DFT results

PBE0 gives BaY2AlO4N (No. 140) a magnetic moment of 0.00 μB per formula unit. r²SCAN gives SrCu2RhN3 (Cmc21) a total spin moment of 0.00 μB/formula unit. GGA-PBE predicts that TlI (No. 88) has a net magnetic moment of 0.00 μB per formula unit. r²SCAN gives Mn3FeS6 (No. 148) a total spin moment per formula unit of 7.0 μB. r²SCAN gives CuIr3O8 (No. 65) a total magnetic moment of 0.00 μB per formula unit. r²SCAN gives Cr2Pt4Si (I4/mmm) a net magnetic moment of 0.00 μB/formula unit. r²SCAN gives Zr5AgSb3 (No. 193) a total spin moment of 0.00 μB per formula unit. r²SCAN+rVV10 gives LaRh4Bi12 (Im-3) a net moment per formula unit of 0.00 μB. r²SCAN predicts that SnIr2O6 (No. 51) (remark: the magnetic order is undecided) has a total magnetic moment per formula unit of 0.00 μB. r²SCAN+rVV10 gives Pd2SeS3 (No. 4) a magnetic moment per formula unit of 0.00 μB. r²SCAN predicts that AuIn (No. 63) has a total magnetic moment per formula unit of 0.00 μB. r²SCAN+rVV10 predicts that CaC2O2N2 (No. 9) has a net magnetic moment of 0.00 μB/formula unit.